DFT results

r²SCAN+rVV10 run on SrMo6Se6 (P-3) finished: unit cell volume = 586.3 Å³, number of formula units Z = 2
DFT (PBEsol) run on MgCdHg2Se4 (P3m1) finished: unit cell volume (8 atoms) = 224.1 Å³
r2SCAN meta-GGA run on ZrAl4 (Imma) finished: unit cell volume (Z = 4) = 340.4 Å³
r2SCAN meta-GGA run on IrPdCoNiSi2 (Pmm2) finished: unit cell volume (6 atoms) = 73.88 Å³
r²SCAN+U run on La2MgMoO6 (P-1) finished: unit cell volume = 126.8 Å³, number of formula units Z = 1
DFT (PBE) run on CdZnSe2 (P3m1) finished: unit cell volume (12 atoms) = 319.0 Å³, volume per atom = 26.58 Å³
r2SCAN meta-GGA run on Zr4TaIn3 (I4/mmm) finished: unit cell volume (16 atoms) = 344.6 Å³, volume per atom = 21.54 Å³
SevenNet-0+D3(BJ) (machine-learned potential) run on LiGdO2 (I41/amd) (remark: doubtful: it relaxed to a cell whose proportions differ from the given one's by over 8%) finished: unit cell volume = 206.3 Å³, number of atoms in the cell = 16
MACE-MPA-0 (machine-learned potential) run on Ti3V3MoFe (R-3) (remark: doubtful: it relaxed to a cell whose proportions differ from the given one's by over 8%) finished: unit cell volume (hexagonal axes, Z = 6) = 685.9 Å³
EAM (force field) run on PtAgPb (Imma) (remark: doubtful: it relaxed to a cell whose proportions differ from the given one's by over 8%) finished: unit cell volume (12 atoms) = 243.6 Å³
PET-MAD-S 1.6 (machine-learned potential) run on CuGa2AsSeS (C2221) finished: unit cell volume (24 atoms) = 507.1 Å³
PET-OMat-S (machine-learned potential) run on galena (PbS) finished: unit cell volume = 216.4 Å³, number of formula units Z = 4
DFT (PBEsol) run on Ra (Im-3m) finished: unit cell volume (2 atoms) = 129.8 Å³, volume per atom = 64.91 Å³
r²SCAN+rVV10 run on NaMo3Se3 (P63/m) finished: unit cell volume (Z = 2) = 289.7 Å³
rev-vdW-DF2 run on tetragonal BiOI (P4/nmm) finished: unit cell volume = 148.4 Å³, number of formula units Z = 2
r²SCAN+rVV10 run on ZnTaWN3 (R3m) finished: unit cell volume (hexagonal axes) = 189.0 Å³, number of atoms in the cell = 18
r2SCAN meta-GGA run on Si (C2/m) finished: unit cell volume = 335.3 Å³, number of atoms in the cell = 16
DFT (PBE) run on CdHgBe2S4 (P3m1) finished: unit cell volume = 160.2 Å³, number of atoms in the cell = 8
DFT-LDA run on ZnScTlSSe3 (P1) finished: unit cell volume = 176.4 Å³, number of atoms in the cell = 7
DFT (PBEsol) run on Mg2STe (R3m) finished: unit cell volume (hexagonal axes, 12 atoms) = 330.5 Å³
PET-OMAD-S (machine-learned potential) run on NaLiBr2 (P4/mmm) finished: unit cell volume (4 atoms) = 92.96 Å³
HSE06 hybrid DFT run on Ti2Ni (Fmmm) (remark: doubtful: a missing or small moment may come from starting with too little spin, or none) finished: unit cell volume (Z = 4) = 172.5 Å³
DFT-LDA run on HgZnF4 (Cmmm) finished: unit cell volume = 161.0 Å³, number of atoms in the cell = 12
HSE06 hybrid DFT run on Sc3N2 (R-3m) finished: unit cell volume (hexagonal axes, 15 atoms) = 212.3 Å³
r2SCAN meta-GGA run on Zr2NiPdSn2 (P-4m2) finished: unit cell volume (6 atoms) = 121.6 Å³, volume per atom = 20.26 Å³
r2SCAN meta-GGA run on Co3Al4 (R-3m) finished: unit cell volume (hexagonal axes, 21 atoms) = 266.7 Å³, volume per atom = 12.70 Å³
HISS run on Sr3Nb2TiO9 (P-3m1) finished: unit cell volume = 187.3 Å³, number of atoms in the cell = 15
DFT (PBEsol) run on SrCaAu2P2 (P-3m1) finished: unit cell volume = 128.0 Å³, number of formula units Z = 1, volume per atom = 21.34 Å³
r2SCAN meta-GGA run on LaAuTe (Pnma) finished: unit cell volume (12 atoms) = 352.2 Å³
r2SCAN meta-GGA run on LiTbSe2 (R-3m) finished: unit cell volume (hexagonal axes, Z = 3) = 280.1 Å³
DFT-LDA run on AgZrS2 (R3m) finished: unit cell volume (hexagonal axes, 12 atoms) = 217.1 Å³
r2SCAN meta-GGA run on CuCmO2 (R-3m) finished: unit cell volume (hexagonal axes) = 201.6 Å³, number of atoms in the cell = 12